Calculated properties

## Zr3Ge3N8 (R3)
PET-OMat-S (machine-learned potential) results
volume of the conventional unit cell (hexagonal axes, Z = 3): 579.8 Å³
volume per atom: 13.81 Å³

## GeCSi6 (Cm)
PET-MAD-S 1.6 (machine-learned potential) results
volume of the conventional unit cell (Z = 2): 281.9 Å³

## MgMnBr6 (P-31m)
r²SCAN+U+rVV10 results
volume of the conventional unit cell (8 atoms): 229.4 Å³

## CaPdP (P63/mmc)
PET-OMat-S (machine-learned potential) results
volume of the conventional unit cell: 122.2 Å³
number of atoms in the cell: 6

## PO2 (Im-3)
r²SCAN+D3(BJ)-ATM results
volume of the conventional unit cell: 528.6 Å³
number of atoms in the cell: 36
volume per atom: 14.68 Å³

## Y2ScCu (P4mm)
LDA results
volume of the conventional unit cell: 90.61 Å³
number of atoms in the cell: 4
volume per atom: 22.65 Å³

## YCuO3 (Pbcm)
r²SCAN+rVV10 results
volume of the conventional unit cell: 238.7 Å³
number of atoms in the cell: 20

## PaMn2 (Fd-3m)
r2SCAN results
volume of the conventional unit cell (Z = 8): 394.8 Å³
volume per atom: 16.45 Å³

## Cu2CdTiS4 (I-42m)
PBEsol results
volume of the conventional unit cell: 312.0 Å³
number of formula units Z: 2

## Sr2Ni2Si5Ge (Amm2)
PBEsol results
volume of the conventional unit cell (20 atoms): 339.4 Å³

## cubic aluminum phosphide
PBEsol results
volume of the conventional unit cell (Z = 4): 164.2 Å³

## MoZrTa2Si2 (Fmm2)
PBEsol results
volume of the conventional unit cell (Z = 4): 386.0 Å³

## AgGaSnSe4 (I-4)
r2SCAN results
volume of the conventional unit cell (Z = 2): 385.4 Å³

## Hg5GaP2O (P-1)
r²SCAN+rVV10 results
volume of the conventional unit cell (Z = 8): 1647 Å³

## ordered Sn0.5Ge0.5I2 (P2/c)
HSE06+D3 results
volume of the conventional unit cell: 436.8 Å³
number of atoms in the cell: 12
volume per atom: 36.40 Å³

## NbIrCuAl (F-43m)
HISS results
volume of the conventional unit cell (16 atoms): 230.8 Å³